First-principles data

r2SCAN+rVV10 run on monoclinic BiInK₂O (space group P2₁/m) finished: electric field gradient Vzz at In = -14.5 ×10²¹ V/m², (Vxx − Vyy)/Vzz at the In site = 0.48, In NQCC (absolute value) = 270 MHz, frequency of the uppermost In NQR line = 44.2 MHz, electric field gradient Vzz at Bi = -27.8 ×10²¹ V/m², (Vxx − Vyy)/Vzz at the Bi site = 0.07
r2SCAN run on MgVPd6 (space group P4/mmm) finished: bulk modulus = 161 GPa
r2SCAN run on YGaF6 (space group Fm-3m) finished: lowest optical-branch frequency at the BZ center (negative for an imaginary mode) = -30.43 1/cm
r2SCAN run on Cs2LiAlCl6 (space group Fm-3m), +2.25% biaxial strain in the (111) plane finished: volume = 26.6 Å³ per atom
PBEsol run on monoclinic LaLiO₂ (space group P2₁/c) finished: net magnetization = 0.00 μB/atom
r2SCAN run on Dion–Jacobson layered perovskite Ca₂NaNb₄O₁₃Rb finished: electric field gradient Vzz at Rb = 1.88 ×10²¹ V/m², (Vxx − Vyy)/Vzz at the Rb site = 0.00, Rb NQCC (absolute value) = 6.06 MHz, frequency of the uppermost Rb NQR line = 3.03 MHz, electric field gradient Vzz at Na = 0.21 ×10²¹ V/m², (Vxx − Vyy)/Vzz at the Na site = 0.00
r2SCAN run on orthorhombic GaNiZn (space group Cmcm) finished: ρ = 8.40 g cm⁻³, E_coh per atom = 3.16 eV atom⁻¹, density of states at the Fermi level = 0.366 per eV per atom
r2SCAN+SOC run on tellurite (O₂Te), positive charge carriers (holes) finished: peak relaxation-time-normalized power factor at 300 K with S at least 100 μV K⁻¹ in absolute value = 8.6 ×10¹⁰ W/(m K² s)